{"formula": "rhombohedral BaSrNiGa", "sg": "R3m, no. 160", "xc": "r2SCAN+rVV10", "Drude plasma frequency [eV]": 3.10, "Fermi velocity v_F (rms) [×10⁵ m/s]": 3.22, "product of electrical resistivity ρ and carrier mean free path λ [×10⁻¹⁶ Ω m²]": 18.1, "minimum plasma frequency [eV]": 1.61, "maximum Drude plasma frequency [eV]": 3.62, "ρλ along the most favorable axis [×10⁻¹⁶ Ω m²]": 13.9}
{"formula": "trigonal Ba3MnTi2O8", "sg": "P-3m1, no. 164", "xc": "r2SCAN+U", "shear modulus [GPa]": 41.5, "elastic modulus [GPa]": 107, "negative ratio of transverse to axial strain": 0.29, "mass per unit volume [g cm⁻³]": 5.16, "bulk modulus B [GPa]": 85.3, "A^U": 0.58}
{"formula": "monoclinic Rb3YNp2S6", "sg": "C2/m, no. 12", "xc": "HSE06", "theoretical bandgap energy [eV]": 1.52}
{"formula": "Ba2InSbO6", "sg": "Fm-3m", "case": "at 300 K", "xc": "r²SCAN", "cubic-to-harmonic force ratio in percent at classical thermal displacements": 16, "four-phonon scattering as a percentage of all scattering of heat-carrying phonons": 19, "wave-like tunneling share of κ_L in percent": 7}
{"formula": "monoclinic Sr2HoBiO6", "sg": "P2_1/c, no. 14", "xc": "r²SCAN", "remark": "4f levels left out", "E_above_hull [meV atom⁻¹]": 0.0, "mass per unit volume [g cm⁻³]": 7.27, "SOC-corrected formation energy [eV per atom]": -2.650}
{"formula": "trigonal MgRh2ZnGa2", "sg": "P-3m1, no. 164", "xc": "r²SCAN", "average volume of magnesium atoms by Bader partitioning [Å3]": 5.2, "average volume of rhodium atoms by Bader partitioning [Å3]": 19.7, "average volume of zinc atoms by Bader partitioning [Å3]": 12.7, "average volume of gallium atoms by Bader partitioning [Å3]": 14.4}
{"formula": "monoclinic K3NpV2Se6", "sg": "C2/m, no. 12", "xc": "r2SCAN+rVV10", "volume magnetization μ_0M [T]": 0.31, "spin polarization at E_F [%]": 100}
{"formula": "MgSbTe", "sg": "Cm", "xc": "r2SCAN+rVV10", "magnetic moment per atom [μ_B/atom]": 0.00}